DFT results

formula & theory & remark & result \\
\hline
rhombohedral MoS₂(0001) covered by trigonal SrSb₂O₆(112̄0) & r2SCAN+rVV10 & - & work of interfacial separation 0.34 J/m²; shortest nearest-neighbor distance across the interface 2.86 Å; interface dipole potential step ΔV 0.29 eV \\
F-43m BeTe(110) on P4mm BaTiO3(110) & r2SCAN+rVV10 & - & work of interfacial separation 1.48 J/m²; shortest nearest-neighbor distance across the interface 1.56 Å; interface dipole potential step ΔV 1.92 eV \\
monoclinic As₂Te₃(100) covered by hexagonal Ti₂AlC(0001) & r2SCAN+rVV10 & this method failed a lab check: work of separation & work of interfacial separation 3.32 J/m² \\
tetragonal InGaSb₂(100) [zincblende (110)] covered by FeB-type ZrGe(110) & r2SCAN+rVV10 & this method failed a lab check: work of separation & work of interfacial separation 1.22 J/m² \\